Simulation summary

r2SCAN gives Sr4Zn3Si5 (#187) an electrons per atom (filled shells, Zn 3d) of 10, a band centre from the Fermi level (filled shells, Zn 3d) of -7.54 eV, an electrons per atom (filled shells, Si 3p) of 3.8 and a band centre from the Fermi level (filled shells, Si 3p) of -2.44 eV.
r2SCAN predicts that Mg3In5Ga3 (#189) has an electrons per atom (filled shells, In 5s) of 1.3, a band centre from the Fermi level (filled shells, In 5s) of -5.12 eV, an electrons per atom (filled shells, In 5p) of 2.2, a band centre from the Fermi level (filled shells, In 5p) of -3.16 eV, an electrons per atom (filled shells, Ga 4s) of 1.3 and a band centre from the Fermi level (filled shells, Ga 4s) of -6.01 eV.
r2SCAN gives MgCoGe2 (#63) an electrons per atom (filled shells, Co 3d) of 8.1, a band centre from the Fermi level (filled shells, Co 3d) of -1.83 eV, an electrons per atom (filled shells, Ge 4s) of 1.5, a band centre from the Fermi level (filled shells, Ge 4s) of -8.88 eV, an electrons per atom (filled shells, Ge 4p) of 3.1 and a band centre from the Fermi level (filled shells, Ge 4p) of -3.97 eV.
r2SCAN gives Ca2LaZn2In2 (R-3m) an electrons per atom (filled shells, In 5s) of 1.4, a band centre from the Fermi level (filled shells, In 5s) of -5.79 eV, an electrons per atom (filled shells, In 5p) of 3.4 and a band centre from the Fermi level (filled shells, In 5p) of -1.77 eV.
r2SCAN predicts that NiGe4 (#139) has an electrons per atom (filled shells, Ni 3d) of 8.9, a band centre from the Fermi level (filled shells, Ni 3d) of -2.82 eV, an electrons per atom (filled shells, Ge 4s) of 1.5, a band centre from the Fermi level (filled shells, Ge 4s) of -8.73 eV, an electrons per atom (filled shells, Ge 4p) of 2.6 and a band centre from the Fermi level (filled shells, Ge 4p) of -4.27 eV.
r2SCAN predicts that K2SiH5F (#107) has an electrons per atom (filled shells, K 3p) of 6.0, a band centre from the valence band top (filled shells, K 3p) of -13.16 eV, an electrons per atom (filled shells, Si 3p) of 2.4, a band centre from the valence band top (filled shells, Si 3p) of -4.02 eV, an electrons per atom (filled shells, H 1s) of 1.3 and a band centre from the valence band top (filled shells, H 1s) of -2.57 eV.
r2SCAN predicts that Ag5Zn4Ga (#123) has an electrons per atom (filled shells, Ag 4d) of 9.8, a band centre from the Fermi level (filled shells, Ag 4d) of -5.47 eV, an electrons per atom (filled shells, Zn 3d) of 10, a band centre from the Fermi level (filled shells, Zn 3d) of -7.89 eV, an electrons per atom (filled shells, Ga 4s) of 1.4 and a band centre from the Fermi level (filled shells, Ga 4s) of -6.19 eV.
r2SCAN+U gives inverse weberite MnGaF5·2H2O an electrons per atom (filled shells, Mn 3d) of 5.1, a band centre from the valence band top (filled shells, Mn 3d) of -1.55 eV, an electrons per atom (filled shells, Ga 4s) of 0.4, a band centre from the valence band top (filled shells, Ga 4s) of -7.82 eV, an electrons per atom (filled shells, Ga 4p) of 0.5 and a band centre from the valence band top (filled shells, Ga 4p) of -5.65 eV.
r2SCAN predicts that K2Dy4Cu4Se9 (#12) has an electrons per atom (filled shells, K 3p) of 6.0, a band centre from the valence band top (filled shells, K 3p) of -14.08 eV, an electrons per atom (filled shells, Dy 5d) of 1.9, an electrons per atom (filled shells, Cu 3d) of 9.8, a band centre from the valence band top (filled shells, Cu 3d) of -2.00 eV and an electrons per atom (filled shells, Se 4p) of 4.8.
r2SCAN+rVV10 gives C6H16Cl2N2Pd (#9) an electrons per atom (filled shells, C 2p) of 3.1, a band centre from the valence band top (filled shells, C 2p) of -5.20 eV, an electrons per atom (filled shells, Cl 3p) of 5.6 and a band centre from the valence band top (filled shells, Cl 3p) of -1.68 eV.
r2SCAN predicts that BaAl2GeSi (#156) has an electrons per atom (filled shells, Ge 4p) of 3.5, a band centre from the Fermi level (filled shells, Ge 4p) of -2.50 eV, an electrons per atom (filled shells, Si 3p) of 3.5 and a band centre from the Fermi level (filled shells, Si 3p) of -2.56 eV.
r2SCAN+rVV10 predicts that TlCuUTe4 (#11) has an electrons per atom (filled shells, U 5f) of 2.9, a band centre from the Fermi level (filled shells, U 5f) of -0.77 eV, an electrons per atom (filled shells, Te 5s) of 1.7, a band centre from the Fermi level (filled shells, Te 5s) of -10.91 eV, an electrons per atom (filled shells, Te 5p) of 4.3 and a band centre from the Fermi level (filled shells, Te 5p) of -2.45 eV.
r2SCAN gives Hf3Re2Tl (#123) an electrons per atom (filled shells, Hf 5d) of 3.0, a band centre from the Fermi level (filled shells, Hf 5d) of -2.41 eV, an electrons per atom (filled shells, Re 5d) of 6.1, a band centre from the Fermi level (filled shells, Re 5d) of -2.09 eV, an electrons per atom (filled shells, Tl 6s) of 1.2 and a band centre from the Fermi level (filled shells, Tl 6s) of -7.60 eV.
r2SCAN+rVV10 gives Li2SrPbSb2 (#164) an electrons per atom (filled shells, Pb 6s) of 1.9, a band centre from the valence band top (filled shells, Pb 6s) of -7.83 eV, an electrons per atom (filled shells, Pb 6p) of 2.3, an electrons per atom (filled shells, Sb 5s) of 1.7, a band centre from the valence band top (filled shells, Sb 5s) of -8.46 eV and an electrons per atom (filled shells, Sb 5p) of 4.4.
r2SCAN+U predicts that γ-LiV2O5 has an electrons per atom (filled shells, V 3d) of 3.0, a band centre from the valence band top (filled shells, V 3d) of -4.36 eV, an electrons per atom (filled shells, O 2p) of 4.8 and a band centre from the valence band top (filled shells, O 2p) of -4.06 eV.
r2SCAN predicts that CaMg3Pt (P21/m) has an electrons per atom (filled shells, Pt 5d) of 9.5 and a band centre from the Fermi level (filled shells, Pt 5d) of -3.22 eV.
r2SCAN predicts that Mg8RhBi2 (#12) has an electrons per atom (filled shells, Rh 4d) of 8.9, a band centre from the Fermi level (filled shells, Rh 4d) of -2.35 eV, an electrons per atom (filled shells, Bi 6s) of 1.9, a band centre from the Fermi level (filled shells, Bi 6s) of -11.59 eV, an electrons per atom (filled shells, Bi 6p) of 4.8 and a band centre from the Fermi level (filled shells, Bi 6p) of -3.15 eV.
r2SCAN predicts that RhPt6Ge (Fmmm) has an electrons per atom (filled shells, Ge 4p) of 2.7 and a band centre from the Fermi level (filled shells, Ge 4p) of -5.14 eV.
r2SCAN gives Zr5Re24 (#217) an electrons per atom (filled shells, Zr 4d) of 3.1, a band centre from the Fermi level (filled shells, Zr 4d) of -2.90 eV, an electrons per atom (filled shells, Re 5d) of 5.9 and a band centre from the Fermi level (filled shells, Re 5d) of -3.32 eV.
r2SCAN gives K3LiPb2Sn2 (Cmcm) an electrons per atom (filled shells, K 3p) of 6.0, a band centre from the valence band top (filled shells, K 3p) of -15.49 eV, an electrons per atom (filled shells, Pb 6s) of 1.7, a band centre from the valence band top (filled shells, Pb 6s) of -8.21 eV, an electrons per atom (filled shells, Pb 6p) of 2.9 and a band centre from the valence band top (filled shells, Pb 6p) of -1.73 eV.
r2SCAN gives Ti3Au4Al (#139) an electrons per atom (filled shells, Ti 3d) of 2.9, a band centre from the Fermi level (filled shells, Ti 3d) of -1.86 eV, an electrons per atom (filled shells, Au 5d) of 9.6, a band centre from the Fermi level (filled shells, Au 5d) of -5.40 eV, an electrons per atom (filled shells, Al 3p) of 2.7 and a band centre from the Fermi level (filled shells, Al 3p) of -4.15 eV.
r2SCAN gives Nb2GaC (R-3m) an electrons per atom (filled shells, Nb 4d) of 4.1, a band centre from the Fermi level (filled shells, Nb 4d) of -3.39 eV, an electrons per atom (filled shells, Ga 4s) of 1.1, a band centre from the Fermi level (filled shells, Ga 4s) of -6.66 eV, an electrons per atom (filled shells, Ga 4p) of 2.1 and a band centre from the Fermi level (filled shells, Ga 4p) of -3.13 eV.
r2SCAN gives LaRuBN (#129) an electrons per atom (filled shells, B 2p) of 2.0, a band centre from the Fermi level (filled shells, B 2p) of -4.20 eV, an electrons per atom (filled shells, N 2p) of 3.9 and a band centre from the Fermi level (filled shells, N 2p) of -3.79 eV.
r2SCAN+rVV10 predicts that LiAg2RhBr6 (R3) has an electrons per atom (filled shells, Ag 4d) of 9.9, a band centre from the valence band top (filled shells, Ag 4d) of -2.47 eV, an electrons per atom (filled shells, Rh 4d) of 7.8, a band centre from the valence band top (filled shells, Rh 4d) of -2.39 eV, an electrons per atom (filled shells, Br 4p) of 5.4 and a band centre from the valence band top (filled shells, Br 4p) of -2.91 eV.
r2SCAN gives CuMnSbS4 (#74) an electrons per atom (filled shells, Cu 3d) of 9.7, a band centre from the Fermi level (filled shells, Cu 3d) of -2.35 eV, an electrons per atom (filled shells, Mn 3d) of 5.3, a band centre from the Fermi level (filled shells, Mn 3d) of -3.37 eV, an electrons per atom (filled shells, Sb 5s) of 1.7 and a band centre from the Fermi level (filled shells, Sb 5s) of -9.82 eV.
r2SCAN+U predicts that V6O11F (#5) has an electrons per atom (filled shells, V 3d) of 2.9, a band centre from the Fermi level (filled shells, V 3d) of -3.77 eV, an electrons per atom (filled shells, O 2p) of 4.9, a band centre from the Fermi level (filled shells, O 2p) of -4.47 eV, an electrons per atom (filled shells, F 2p) of 5.6 and a band centre from the Fermi level (filled shells, F 2p) of -6.20 eV.
r2SCAN predicts that SrPtIn4 (Pmma) has an electrons per atom (filled shells, Pt 5d) of 9.0, a band centre from the Fermi level (filled shells, Pt 5d) of -3.91 eV, an electrons per atom (filled shells, In 5s) of 1.2, a band centre from the Fermi level (filled shells, In 5s) of -5.82 eV, an electrons per atom (filled shells, In 5p) of 2.2 and a band centre from the Fermi level (filled shells, In 5p) of -3.44 eV.
r2SCAN gives Ti6PdGaN2 (#225) an electrons per atom (filled shells, Ti 3d) of 2.8, a band centre from the Fermi level (filled shells, Ti 3d) of -2.16 eV, an electrons per atom (filled shells, Pd 4d) of 9.2, a band centre from the Fermi level (filled shells, Pd 4d) of -3.54 eV, an electrons per atom (filled shells, Ga 4s) of 1.2 and a band centre from the Fermi level (filled shells, Ga 4s) of -7.23 eV.
r2SCAN predicts that Ag5As (#65) has an electrons per atom (filled shells, Ag 4d) of 9.9, a band centre from the Fermi level (filled shells, Ag 4d) of -4.68 eV, an electrons per atom (filled shells, As 4s) of 1.9, a band centre from the Fermi level (filled shells, As 4s) of -10.74 eV, an electrons per atom (filled shells, As 4p) of 4.0 and a band centre from the Fermi level (filled shells, As 4p) of -3.22 eV.
r2SCAN predicts that Mg2IrAg (#225) has an electrons per atom (filled shells, Ir 5d) of 8.8, a band centre from the Fermi level (filled shells, Ir 5d) of -2.00 eV, an electrons per atom (filled shells, Ag 4d) of 9.9 and a band centre from the Fermi level (filled shells, Ag 4d) of -5.44 eV.
r2SCAN gives Sc6AlTe2 (#189) an electrons per atom (filled shells, Sc 3d) of 2.0, a band centre from the Fermi level (filled shells, Sc 3d) of -1.26 eV, an electrons per atom (filled shells, Al 3p) of 2.8, a band centre from the Fermi level (filled shells, Al 3p) of -1.78 eV, an electrons per atom (filled shells, Te 5s) of 1.7 and a band centre from the Fermi level (filled shells, Te 5s) of -12.83 eV.
r2SCAN gives V6GaSi (Pm-3) an electrons per atom (filled shells, V 3d) of 4.0, a band centre from the Fermi level (filled shells, V 3d) of -1.50 eV, an electrons per atom (filled shells, Ga 4s) of 1.2, a band centre from the Fermi level (filled shells, Ga 4s) of -7.34 eV, an electrons per atom (filled shells, Ga 4p) of 2.7 and a band centre from the Fermi level (filled shells, Ga 4p) of -2.82 eV.